DFT results

formula; symmetry; case; method; remark; result
C11H11FN2O; P21, No. 4; -; r²SCAN+rVV10 shifted to the HSE06 gap; -; "direct absorption onset at α = 1 μm⁻¹ 5.04 eV; calculated absorption onset energy minus bandgap 0.07 eV; direct absorption onset at α = 10 μm⁻¹ 5.28 eV; α_direct at λ = 589 nm 0.00 per μm; ideal PCE at 0.5 μm absorber thickness (direct transitions only) 0.0 %"
CaF2; Pnma; Sc on Ca's site, in the growth that favours it most; r²SCAN with HSE06 band edges; -; midgap formation energy -1.69 eV
tungsten sulfoselenide (WSeS); P-3m1, No. 164; neutral V_W, under W-rich growth conditions, lattice site 2d (1/3, 2/3, 0.63); r²SCAN+rVV10; -; unrelaxed E_form 5.68 eV
CaLa2O2; I4/mmm, No. 139; -; r²SCAN+rVV10; -; bulk elastic modulus 30 GPa
BaSrPt2Pb6; Amm2, No. 38; -; HSE06 hybrid DFT; -; calculated VBM–CBM gap 0.00 eV
Cu2CdGeTe2S2; Fmm2, No. 42; -; HSE06 hybrid DFT; -; "calculated minimum vertical gap between the valence and conduction bands 0.77 eV; calculated band gap with SOC 0.69 eV; calculated direct band gap with SOC 0.69 eV"
Y2Ir6B; Fm-3m, No. 225; -; PET-MAD-S 1.6 (machine-learned potential); -; atomic volume 15.5 Å³/atom
Ho5Ni2In4; Pbam, No. 55; -; r2SCAN meta-GGA; -; "mean Bader charge on holmium atoms 1.36 e; mean Bader charge on nickel atoms -1.33 e; mean Bader charge on indium atoms -1.04 e"
SrCaNBr; R-3m, No. 166; in the unit cell of SrCaNI; DFT-LDA; without LO-TO splitting; highest phonon wavenumber at q = 0 (without LO–TO splitting) 452 cm^-1
MnGa4O8; C2/m, No. 12; absolute temperature 600 K; r²SCAN+U; -; "lattice thermal conductivity along the a axis 4.9 W/m·K; κ_L,b 12 W/m·K; lattice thermal conductivity along [001] 6.6 W/m·K"
UTaO5; P2221; -; r²SCAN+U; -; net spin moment 0.00 Bohr magnetons per atom
rorisite (CaFCl); -; (001) biaxial strain, ε_∥ = +2.4%, ε_⊥ = 0; TPSS; -; calculated VBM–CBM gap 6.02 eV
ZnO(10-10)–HfB2 interface; -; -; r²SCAN with HSE06 band edges; this method failed its lab check; "barrier height Φ_Bn 0.07 eV; barrier height Φ_Bp 2.43 eV"
Fe3Co; I4/mmm; (100) surface, ending in Fe3Co over Fe3Co; r2SCAN meta-GGA; -; "μ_loc (topmost Fe atoms) 3.00 μ_B; μ_loc (topmost Co atoms) 1.96 μ_B"
HfZrCo2Pt2Zn2; P-4m2, No. 115; in the unit cell of HfZrCo2Ni2Zn2; HISS; -; "average DOS within approximately ±0.2 eV of the Fermi level 0.210 states/eV per atom; spin polarisation near the Fermi level 96.70 %; largest atomic spin magnetic moment 1.588 μ_B"
P63/mmc Hf(0001) on R-3c Ga2O3(0001); -; -; r²SCAN+rVV10; this method failed a lab check: work of separation; work per unit area to separate the interface into two free surfaces 3.20 J/m^2